Calculated properties

crystal, space group, theory, remark, result
Ag2F8Ni3, #12, r²SCAN+U, without LO-TO splitting, top optical phonon 454 cm⁻¹
C11H10Cl2N2O4, P-1, r2SCAN meta-GGA, -, r2SCAN gap without the coupling 2.53 eV